Computed values

formula	symmetry	system	theory	surface energy σ [J/m^2]
D019 MoCo3	P63/mmc, No. 194	(10-11) slab, outermost layer 2 Co, subsurface MoCo	r2SCAN	2.95